Task: estimate the r²SCAN result for HfAlB4 [P6/mmm].
Answer: Al quadrupolar coupling constant C$_Q$ (absolute value) 2.14 MHz, highest pure quadrupole resonance frequency of aluminum 0.641 MHz, zz component of the B electric-field-gradient tensor in its principal axis system 0.62 ×10²¹ V/m², asymmetry parameter of the electric field gradient at B 0.00, B quadrupolar coupling constant C$_Q$ (absolute value) 0.608 MHz and highest pure quadrupole resonance frequency of boron 0.304 MHz

Task: estimate the r²SCAN result for La$_2$Pd$_6$SiB [R-3m, no. 166].
Answer: Pd quadrupolar coupling constant C$_Q$ (absolute value) 164 MHz, highest pure quadrupole resonance frequency of palladium 45.7 MHz, zz component of the Si electric-field-gradient tensor in its principal axis system -3.13 ×10²¹ V/m², asymmetry parameter of the electric field gradient at Si 0.00, zz component of the B electric-field-gradient tensor in its principal axis system -0.04 ×10²¹ V/m² and asymmetry parameter of the electric field gradient at B 0.00

Task: estimate the r²SCAN result for Ca$_2$Ni$_6$AlSi [R-3, no. 148].
Answer: Ni quadrupolar coupling constant C$_Q$ (absolute value) 12.7 MHz, highest pure quadrupole resonance frequency of nickel 6.89 MHz, zz component of the Al electric-field-gradient tensor in its principal axis system -4.17 ×10²¹ V/m², asymmetry parameter of the electric field gradient at Al 0.00, Al quadrupolar coupling constant C$_Q$ (absolute value) 14.8 MHz and highest pure quadrupole resonance frequency of aluminum 4.44 MHz

Task: estimate the r2SCAN+U result for Ba$_3$Mn$_2$ScO$_9$ [P6$_3$/mmc, no. 194].
Answer: Sc quadrupolar coupling constant C$_Q$ (absolute value) 4.30 MHz and highest pure quadrupole resonance frequency of scandium 0.921 MHz

Task: estimate the r²SCAN result for Ni$_2$PdBi$_4$ [C2/m, no. 12].
Answer: Pd quadrupolar coupling constant C$_Q$ (absolute value) 89.2 MHz and highest pure quadrupole resonance frequency of palladium 26.7 MHz

Q: What does r²SCAN give for LaMgAg$_2$In$_2$ [P-3m1, no. 164]?
A: The In quadrupolar coupling constant C$_Q$ (absolute value) is 127 MHz and the highest pure quadrupole resonance frequency of indium is 21.2 MHz.

Task: estimate the r²SCAN result for ScInTeO$_6$ [P-31c, no. 163].
Answer: O quadrupolar coupling constant C$_Q$ (absolute value) 7.19 MHz and highest pure quadrupole resonance frequency of oxygen 2.04 MHz

Task: estimate the r²SCAN result for NaLi$_2$PdF$_8$ [P2/m, no. 10].
Answer: Li quadrupolar coupling constant C$_Q$ (absolute value) 0.040 MHz and highest pure quadrupole resonance frequency of lithium 0.021 MHz

Task: estimate the r²SCAN result for Zn$_2$GaSbO$_6$ [R3, no. 146].
Answer: Sb quadrupolar coupling constant C$_Q$ (absolute value) 6.39 MHz and highest pure quadrupole resonance frequency of antimony 1.92 MHz

Task: estimate the r²SCAN result for NaEuVO4 [Cmcm].
Answer: Eu quadrupolar coupling constant C$_Q$ (absolute value) 136 MHz, highest pure quadrupole resonance frequency of europium 40.6 MHz, zz component of the V electric-field-gradient tensor in its principal axis system 1.36 ×10²¹ V/m², asymmetry parameter of the electric field gradient at V 0.58, V quadrupolar coupling constant C$_Q$ (absolute value) 1.71 MHz and highest pure quadrupole resonance frequency of vanadium 0.353 MHz